Computed values

In$_{2}$Te$_{3}$ (#9) by r2SCAN+rVV10 → shear modulus 13.5 GPa, modulus of elasticity in tension 34.2 GPa, Poisson ratio (ν) 0.26, density ρ 5.63 g/cm^3, B 24.0 GPa, elastic anisotropy (universal index) 0.45 [measured: In2Te3 (β, F-43m): density 5.73 g/cm³ (300 K)]
Y2CuTe (Cmcm) by r2SCAN+rVV10 → elastic stiffness C44 40.0 GPa, elastic stiffness C55 66.4 GPa, elastic stiffness C66 22.9 GPa
LiSm$_{2}$MnS$_{5}$ (#36) by r2SCAN (remark: 4f levels left out) → E$_{hull}$ 0.0 meV atom⁻¹, density ρ 4.93 g/cm^3, net non-4f magnetic moment 0.00 μB per formula unit
Cu$_{5}$Ge$_{2}$ (#166) by r2SCAN → average volume per atom 13.5 Å^3/atom